Computed values

Within r2SCAN+rVV10, As4Ba3Zn2 (space group C2/m) is found to have a stiffness matrix element C44 of 36.3 GPa, a stiffness matrix element C55 of 30.9 GPa, a stiffness matrix element C66 of 26.0 GPa, a stiffness matrix element C15 of 5.4 GPa, a stiffness matrix element C25 of 2.0 GPa and a stiffness matrix element C35 of 4.3 GPa. Within r2SCAN+rVV10, C26H20B2Cl2N4O4 (space group P-1) is found to have a stiffness matrix element C11 of 26.2 GPa, a stiffness matrix element C12 of 9.5 GPa, a stiffness matrix element C13 of 12.5 GPa, a stiffness matrix element C22 of 14.2 GPa, a stiffness matrix element C23 of 8.6 GPa and a stiffness matrix element C33 of 34.8 GPa. Al2Pd2Ti3 (space group R-3m) was studied in r²SCAN, where its stiffness matrix element C11 equals 248 GPa, its stiffness matrix element C12 equals 99.4 GPa, its stiffness matrix element C13 equals 72.5 GPa, its stiffness matrix element C33 equals 207 GPa, its stiffness matrix element C44 equals 32.6 GPa and its stiffness matrix element C14 equals 39.0 GPa. C7H5MnNO5 (space group P21/c) was studied in r2SCAN+rVV10, where its stiffness matrix element C11 equals 43.7 GPa, its stiffness matrix element C12 equals 14.5 GPa, its stiffness matrix element C13 equals 16.8 GPa, its stiffness matrix element C22 equals 84.7 GPa, its stiffness matrix element C23 equals 41.1 GPa and its stiffness matrix element C33 equals 60.7 GPa. Within r²SCAN, Al7Ba2Si (space group P-4m2) is found to have a stiffness matrix element C11 of 91.9 GPa, a stiffness matrix element C12 of 34.2 GPa, a stiffness matrix element C13 of 33.1 GPa, a stiffness matrix element C33 of 113 GPa, a stiffness matrix element C44 of 44.8 GPa and a stiffness matrix element C66 of 34.5 GPa. Within r²SCAN, SrPtWO6 (space group P312) is found to have a stiffness matrix element C11 of 206 GPa, a stiffness matrix element C12 of 114 GPa, a stiffness matrix element C13 of 69.3 GPa, a stiffness matrix element C33 of 103 GPa, a stiffness matrix element C44 of 40.1 GPa and a stiffness matrix element C15 of 11.9 GPa. magnesium selenide (MgSe) (space group Pm-3n) was studied in r2SCAN+rVV10, where its stiffness matrix element C11 equals 68.8 GPa, its stiffness matrix element C12 equals 25.7 GPa and its stiffness matrix element C44 equals 5.0 GPa. CGaSc2Y (space group P4/mmm) was studied in r²SCAN, where its stiffness matrix element C11 equals 222 GPa, its stiffness matrix element C12 equals 47.9 GPa, its stiffness matrix element C13 equals 29.8 GPa, its stiffness matrix element C33 equals 225 GPa, its stiffness matrix element C44 equals 71.1 GPa and its stiffness matrix element C66 equals 89.6 GPa.